S1 Se2 Te1 Zn4 [#25], +2.4% [100]/[010] shear strain by PBEsol → total energy per atom referenced to zero strain 0.750 meV/atom, shear stress σs 0.439 GPa
Te1 V1 [#63], uniaxial [100] strain of +2.4%, laterally clamped by SevenNet-0 (machine-learned potential) (remark: doubtful: it relaxed to a cell whose proportions differ from the given one's by over 8%) → total energy per atom referenced to zero strain 4.103 meV/atom, uniaxial stress (+ tensile, − compressive) 2.494 GPa